First-principles data

| Crystal | Symmetry | System | Theory | Remark | Result | experiment |
|---|---|---|---|---|---|---|
| NaPaCl<sub>5</sub> | #15 | - | r²SCAN+rVV10 | - | E above hull 72 meV/atom; E<sub>coh</sub> per atom 4.26 eV per atom; D<sub>calc</sub> 3.32 g/cm^3; spin-orbit-corrected formation energy per atom -2.180 eV per atom | - |
| orthorhombic tin monosulfide | #62 | - | HISS | - | lowest zone-center optical phonon frequency (negative if imaginary) 41.28 1/cm | - |
| MgNi<sub>3</sub>B<sub>2</sub> | #181 | hole transport | r²SCAN + spin-orbit coupling | The undoped crystal's own electrons and holes change the coefficient by 10 μV/K or more up to 10²¹ per cm³ at 300 K, up to 10²¹ at 600 K and up to 10²¹ at 900 K, and the second set's often at heavier doping and lower temperature too. Those values hang on the overlap, and on giving electrons and holes the same relaxation time. r2SCAN can close a real gap | thermoelectric power (TEP) at 900 K with doping of 1e+18 per cubic centimetre 26 μV/K; thermoelectric power (TEP) at 900 K with doping of 1e+19 per cubic centimetre 26 μV/K; thermoelectric power (TEP) at 900 K with doping of 1e+20 per cubic centimetre 28 μV/K; thermoelectric power (TEP) at 900 K with doping of 1e+21 per cubic centimetre 38 μV/K | - |
| GeSe2 | Fdd2 | - | r²SCAN+rVV10 | - | E above hull 11 meV/atom; E<sub>coh</sub> per atom 3.44 eV per atom; D<sub>calc</sub> 4.38 g/cm^3 | GeSe2 (layered, α-GeS2 type, P21/c): density 4.39 g/cm³; GeSe2 (phase not stated): cohesive energy 3.14 eV per atom (heats of formation) |
| Ca<sub>2</sub>LaMg<sub>2</sub>Ge<sub>2</sub>O<sub>8</sub>(AsO<sub>4</sub>) | #142 | - | PBE0 | - | total magnetic moment per atom 0.00 μ_B/atom | - |
| SrY5In6 | Immm | - | r2SCAN | - | real permittivity ε′ at 633 nm -0.77; absorptive part ε<sub>2</sub> of the complex permittivity for 633 nm light 26 | - |
| CsRb<sub>2</sub>PtO<sub>4</sub> | #71 | - | r2SCAN | - | valence-band separation E<sub>v1</sub> − E<sub>v2</sub> within the VBM spin channel 0.01 eV | - |
| scacchite (manganese(II) chloride) | - | - | PBE | - | E<sub>form</sub> -1.11 eV per atom | formation enthalpy -481 kJ/mol (trigonal, 298 K) |
| BiPS4 | Ibca | Fe on Bi's site, site 8e at 0 0.25 0.11 | r²SCAN+rVV10 with HSE06 band edges | further charges may be stable | number of singly occupied orbitals in the 0 charge state 5; number of singly occupied orbitals in the -1 charge state 4 | - |
| ThCo<sub>2</sub>Si<sub>2</sub> | #139 | - | r2SCAN | - | stiffness matrix element C<sub>11</sub> 276 GPa; stiffness matrix element C<sub>12</sub> 90.0 GPa; stiffness matrix element C<sub>13</sub> 110 GPa; stiffness matrix element C<sub>33</sub> 242 GPa; stiffness matrix element C<sub>44</sub> 106 GPa; stiffness matrix element C<sub>66</sub> 93.6 GPa | - |
| LiBaPaTe<sub>3</sub> | #11 | - | r²SCAN+rVV10 | - | E<sub>form</sub> -1.38 eV per atom | - |
| Dy3Ga2 | I4/mcm | - | r2SCAN | - | Dy 5d electron count per atom (filled states) 2.0; E<sub>F</sub>-referenced center of mass of the occupied Dy 5d partial DOS -1.58 eV; Ga 4s electron count per atom (filled states) 1.2; E<sub>F</sub>-referenced center of mass of the occupied Ga 4s partial DOS -6.07 eV; Ga 4p electron count per atom (filled states) 2.5; E<sub>F</sub>-referenced center of mass of the occupied Ga 4p partial DOS -1.47 eV | - |
| Mn<sub>5</sub>PdPt<sub>6</sub> | #71 | - | r2SCAN | - | electronic density of states N(E<sub>F</sub>) with SO coupling 0.43 per eV per atom | - |
| orthorhombic TiNiSi | - | dilute solid solution of zinc | r2SCAN | it replaces Si | ΔH<sub>sol</sub> at saturation 0.48 eV; misfit volume ΔV 2.4 Å³ per solute atom | - |
| zincblende magnesium telluride | - | - | r²SCAN+rVV10 | - | theoretical change in the smallest direct energy gap per unit volumetric strain -4.84 eV; modulus of hydrostatic compression 38.6 GPa | - |
| chalcopyrite copper indium sulfide | #122 | at 300 K | r2SCAN | - | cubic anharmonic force as a percentage of the harmonic force at classical thermal displacements 23; 4ph percentage of the scattering rate of heat-carrying modes 22; Wigner coherence term as a percentage of total κ<sub>L</sub> 1 | - |
| Ba2LaTaO6 | C2/m | Ta vacancy | HSE06 | - | (5-/3-) CTL above the VBM 2.37 eV; (5-/3-) CTL below the CBM 2.73 eV | - |
| FeZn2 | I41/amd | - | r2SCAN | - | magnetisation μ<sub>0M</sub> 0.78 T; electron spin polarisation at ε<sub>F</sub> -32 % | - |
| Ba3Rh2In4 | C2/m | - | r2SCAN | - | interband ε<sub>2</sub> at 0.5 eV 58; interband ε<sub>2</sub> at 0.75 eV 42; interband ε<sub>2</sub> at 1 eV 34; interband ε<sub>2</sub> at 1.25 eV 24; interband ε<sub>2</sub> at 1.5 eV 19; interband ε<sub>2</sub> at 2 eV 14 | - |
| CuHgInTe3 | Cm | at 300 K | r²SCAN+rVV10 | - | a-axis lattice thermal conductivity of a single 100 nm grain 0.80 W/(m·K); lattice thermal conductivity κ<sub>L</sub> of an individual 100 nm crystallite along the b axis 1.4 W/(m·K); c-axis lattice thermal conductivity of a single 100 nm grain 0.76 W/(m·K) | - |
| BiMgCoO<sub>5</sub> | #14 | - | r²SCAN+U | - | average volume per atom 13.2 A^3/atom | - |
| half-Heusler YPdSb | - | - | r2SCAN | - | maximum longitudinal piezoelectric coefficient e<sub>33</sub>* 0.38 C/m2; maximum longitudinal piezoelectric coefficient d<sub>33</sub>* 3.8 pC/N; largest shear piezoelectric strain coefficient 6.6 pC/N; abs(d<sub>h</sub>) 0.0 pC/N; maximum longitudinal piezoelectric voltage coefficient 23.6 mV m/N; max. thickness-mode k² 0.6 % | - |
| YTiSbO<sub>6</sub> | #149 | - | r2SCAN | - | √⟨u²⟩ per Cartesian component for Y at 0 K 0.037 Å; √⟨u²⟩ per Cartesian component for Ti at 0 K 0.040 Å; √⟨u²⟩ per Cartesian component for Sb at 0 K 0.030 Å; √⟨u²⟩ per Cartesian component for O at 0 K 0.054 Å | - |
| barium iridate (BaIrO<sub>3</sub>) | #194 | - | HSE06 | - | theoretical E<sub>gap</sub> with SO coupling 0.00 eV | BaIrO3 (9R, C2/m): optical gap 0.15 eV (single crystal, approximate, gap opening below the 180 K magnetic transition) |